Compound  Functional  Remark  Effective workfunction Φ_eff [eV]
largely disordered Re3Pb–a-ZrO2 interface, with 2 interfacial O atoms per nm²  r2SCAN  a learned potential made the glass; this method failed its lab check  4.262
crystalline IrZn on amorphous Al2O3 with 4.5 O/nm² between them  r2SCAN  a learned potential made the glass; this method failed its lab check  5.654
Au3Ta–a-HfO2 interface  r2SCAN  a learned potential made the glass; this method failed a lab check: effective work function on HfO₂  4.39
largely disordered PbTa–a-ZrO2 interface, with 4.5 interfacial O atoms per nm²  r2SCAN  a learned potential made the glass; this method failed its lab check  3.986